Simulation summary

formula & symmetry & theory & result \\
\hline
ordered CaTe0.5S0.5 & P6_3/mmc & r²SCAN+rVV10 & n(Te 5s) per atom summed over filled states 1.8; band center ε_5s − E_VBM of occupied Te states -10.20 eV; n(Te 5p) per atom summed over filled states 5.4; band center ε_5p − E_VBM of occupied Te states -1.73 eV; n(S 3p) per atom summed over filled states 5.4; band center ε_3p − E_VBM of occupied S states -2.82 eV \\
La3BiAs & Pnma & r²SCAN+rVV10 & n(Bi 6p) per atom summed over filled states 3.7; centroid of the occupied Bi 6p PDOS (E_F = 0) -2.50 eV; n(As 4s) per atom summed over filled states 1.4; centroid of the occupied As 4s PDOS (E_F = 0) -10.62 eV; n(As 4p) per atom summed over filled states 3.5; centroid of the occupied As 4p PDOS (E_F = 0) -2.85 eV \\
CsKSnS3 & C2/m & r²SCAN+rVV10 & n(Cs 5p) per atom summed over filled states 6.0; band center ε_5p − E_VBM of occupied Cs states -7.24 eV; n(K 3p) per atom summed over filled states 6.0; band center ε_3p − E_VBM of occupied K states -12.66 eV; n(Sn 5s) per atom summed over filled states 1.1; band center ε_5s − E_VBM of occupied Sn states -7.78 eV \\
Mg2NbPd3Sb3 & Cc & r²SCAN & n(Nb 4d) per atom summed over filled states 4.2; band center ε_4d − E_VBM of occupied Nb states -2.63 eV; n(Pd 4d) per atom summed over filled states 9.3; band center ε_4d − E_VBM of occupied Pd states -4.14 eV; n(Sb 5s) per atom summed over filled states 1.6; band center ε_5s − E_VBM of occupied Sb states -10.05 eV \\